Simulation summary

[DFT-r2SCAN] CaLaAl(0001) surface [No. 194]: surface energy = 0.88 J/m2
[DFT (LDA)] lithium metastannate(100) surface [No. 36], 15.1 Å film (remark: doubtful: it includes the strain energy of another functional's geometry): surface energy = 0.70 J/m2
[DFT-PBEsol] Ir3B2 [Fdd2], (010) surface, 12.0 Å film: surface energy = 2.99 J/m2
[PET-OMAD-S (machine-learned potential)] SrIn₈(100) surface [No. 139], 19.6 Å film (remark: doubtful: the cells may differ in a second way, such as a distortion that only some of them made, so their differences needn't come from the stated change): surface energy = 0.46 J/m2
[DFT-r2SCAN] Ti₂Si(201) surface [No. 140]: surface energy = 2.49 J/m2
[DFT-r2SCAN] ScHf₈TiN₁₂(132) surface [No. 12]: surface energy = 1.39 J/m2
[r2SCAN+rVV10] ordered Ga₀.₇₅Al₀.₂₅P(331) surface [No. 215] (remark: may be polar): surface energy = 1.34 J/m2
[DFT-r2SCAN] Ga4Sb2O9 [Pbam], (001) surface: surface energy = 0.77 J/m2
[DFT-r2SCAN] In2SnO5 [Cmcm], (100) surface: surface energy = 0.92 J/m2
[DFT-r2SCAN] barium hafnium sulfide(101̄0) surface [No. 167], 8.1 Å film: surface energy = 0.57 J/m2
[DFT-r2SCAN] B2 MnNi [Pm-3m], (111) surface: surface energy = 2.27 J/m2
[DFT-r2SCAN] AcNi2As2 [Pnma], (302) surface, no spin: surface energy = 1.07 J/m2
[DFT-r2SCAN] Zr₂Ta₂GaB₆(011̄4) surface [No. 156]: surface energy = 2.44 J/m2
[DFT-r2SCAN] Ni2HfGe [Cmcm], (130) surface, no spin: surface energy = 1.93 J/m2
[r2SCAN+rVV10] BaLaCuSe₃(101) surface [No. 62]: surface energy = 0.66 J/m2
[DFT-r2SCAN] NaTi₃W₂Fe₂Co₃As₆(0001) surface [No. 156], no spin (remark: may be polar): surface energy = 0.72 J/m2